Calculated properties

Task: estimate the r²SCAN+rVV10 result for Cu3Mn4VTe8 (P-42m).
Answer: largest atomic moment 4.09 μB, magnetisation 0.00 T and lead of parallel spins over the best other order -446 meV per magnetic atom

Q: What does SevenNet-l3i5 (machine-learned potential) give for In4SiC4 (P63mc)?
A: The formation energy is 0.76 eV per atom.

Q: What does r²SCAN+rVV10 with HSE06 band edges give for an Al-for-Si substitution in SSeSi (Cmmm) (Δμ at the growth limit of lowest defect ΔHf) (remark: further charges may be stable)?
A: The formation energy with Fermi level at valence band top (charge 0) is 0.73 eV and the formation energy with Fermi level at valence band top (charge -1) is 1.82 eV.

Task: estimate the DFT (r2SCAN) result for Mo2Rh3Zn (P4/mmm).
Answer: mean Bader charge (Mo) 0.75 e, mean Bader charge (Rh) -0.62 e and mean Bader charge (Zn) 0.36 e

Task: estimate the r²SCANh result for ordered Mg0.25Zn0.75Te (I-42m).
Answer: net magnetic moment 0.00 μB per atom

Q: What does r²SCAN with HSE06 band edges give for a Ni-for-Zn substitution in Al10O16Zn (R3m) (Δμ at the growth limit of lowest defect ΔHf) (remark: further charges may be stable)?
A: The formation energy with Fermi level at valence band top (charge +1) is -1.41 eV, the formation energy with Fermi level at valence band top (charge 0) is 0.45 eV, the formation energy with Fermi level at valence band top (charge -1) is 5.61 eV and the formation energy with Fermi level at valence band top (charge -2) is 12.41 eV.

Q: What does r²SCAN+rVV10 and r²SCAN give for AlBa2BiTe5 (Cmc2_1)?
A: The largest longitudinal e is 0.25 C/m².

Task: estimate the r²SCAN+rVV10 shifted to the HSE06 gap result for C16H18Cl2N2Pd (P-1).
Answer: refractive index at 589 nm (at 44° from a) 1.68, refractive index at 589 nm (at 31° from c) 1.97 and refractive index at 589 nm (nearly perpendicular to the ac plane) 2.04